Calculated properties

InGaSSe in R3m, nanosheet, 4-layer slab by PBE+D3(BJ) → cleavage energy 0.3 J/m²
hafnium disulfide (HfS$_{2}$) in P6$_{3}$mc, nanosheet, 1 ML by PET-OMAD-S+D3(BJ) (machine-learned potential) → cleavage energy 0.6 J/m²
copper(I) chloride (CuCl) in P4$_{2}$/ncm, nanosheet, 1 ML by PET-OMat-S+D3(BJ) (machine-learned potential) → cleavage energy 0.3 J/m²
γ-gallium selenide, nanosheet, 4-layer slab by DFT-LDA → cleavage energy 0.1 J/m²
SnPtS$_{2}$Se$_{2}$ in P2/m, nanosheet, 2-layer slab by r2SCAN+D3(BJ) → cleavage energy 0.3 J/m²
CdI2-type hafnium diselenide, nanosheet, 5-layer slab by PBE+D3(BJ) → cleavage energy 0.5 J/m²
PbSn$_{3}$O$_{4}$ in Amm2, nanosheet, 2-layer slab by PBE+D3(BJ) → cleavage energy 0.6 J/m²
1T-titanium diselenide, nanosheet, 3-layer slab by PBE+D2 → cleavage energy 0.3 J/m²
BiSb$_{3}$Se$_{2}$Te$_{4}$ in Cm, nanosheet, 1 ML by PET-OMat-S+D3(BJ) (machine-learned potential) → cleavage energy 0.4 J/m²
WMoS$_{2}$Se$_{2}$ in Pm, nanosheet, 1 ML by MACE-MPA-0+D3(BJ) (machine-learned potential) → cleavage energy 0.5 J/m²
SnZnSe$_{2}$ in R3m, nanosheet, 1 ML by DFT-LDA → cleavage energy 0.2 J/m²
NbWSn$_{2}$S$_{8}$ in Cm, nanosheet, 1 ML by PBE+D3(BJ) → cleavage energy 0.4 J/m²
SnBiSbTe4 in R3m, sheet, 1 layer by DFT-LDA → cleavage energy 0.3 J/m²
LaYGeI$_{2}$ in R3m, nanosheet, 2-layer slab by PBE+D3(BJ) → cleavage energy 0.3 J/m²
ordered InSe$_{0.5}$S$_{0.5}$ in P6$_{3}$mc, nanosheet, 2-layer slab by PET-MAD-S 1.6+D3(BJ) (machine-learned potential) → cleavage energy 0.3 J/m²
Sn4Se3S5 in Cm, sheet, 1 layer by PBE+D3(BJ) → cleavage energy 0.3 J/m²
cerium tritelluride (CeTe$_{3}$) in Cmcm, nanosheet, 1 ML by PBE+D3(BJ) → cleavage energy 0.5 J/m²
β-lead(II) oxide in Pbcm, nanosheet, 2-layer slab by PBE+D3(BJ) → cleavage energy 0.4 J/m²
WMoO6 in Amm2, sheet, 2 layers by DFT-LDA → cleavage energy 0.4 J/m²
ZrPtS$_{2}$Se$_{2}$ in Pm, nanosheet, 2-layer slab by PET-MAD-S 1.6+D3(BJ) (machine-learned potential) → cleavage energy 0.4 J/m²
HfZrSe$_{2}$Te$_{2}$ in P2/m, nanosheet, 1 ML by PBE+D3(BJ) → cleavage energy 0.5 J/m²
NbSSe in R3m, nanosheet, 2-layer slab by PBE+D3(BJ) → cleavage energy 0.6 J/m²
AgInCl4 in C2/m, sheet, 2 layers by PBE+D3(BJ) → cleavage energy 0.2 J/m²
rhombohedral zinc indium sulfide, nanosheet, 1 ML by MACE-MPA-0+D3(BJ) (machine-learned potential) → cleavage energy 0.5 J/m²
alpha-tin monoxide, nanosheet, 4-layer slab by DFT-LDA → cleavage energy 0.5 J/m²
2H-tin disulfide in P$\bar{3}$m1, nanosheet, 1 ML by PBE+D3(BJ) → cleavage energy 0.3 J/m²
bismuth telluride (Bi$_{2}$Te$_{3}$) in R$\bar{3}$m, nanosheet, 2-layer slab by PBE+D3(BJ) → cleavage energy 0.5 J/m²
3R-MoSSe in R3m, sheet, 2 layers by PBE+D3(BJ) → cleavage energy 0.6 J/m²
ordered W$_{0.5}$Mo$_{0.5}$Te$_{2}$ in Pm, nanosheet, 2-layer slab by PBE+D3(BJ) → cleavage energy 0.6 J/m²
WSSe in Imm2, nanosheet, 2-layer slab by PET-MAD-S 1.6+D3(BJ) (machine-learned potential) → cleavage energy 0.5 J/m²
As2Se3 in C2/m, sheet, 1 layer by PBE+D3(BJ) → cleavage energy 0.5 J/m²
WMo$_{2}$S$_{3}$Se$_{3}$ in Cm, nanosheet, 2-layer slab by SevenNet-l3i5+D3(BJ) (machine-learned potential) → cleavage energy 0.6 J/m²